Simulation summary

## Ac$_2$Ti$_3$O$_9$ (Cmmm)
r²SCAN results
first-step mass gain due to Si uptake: 2.7 %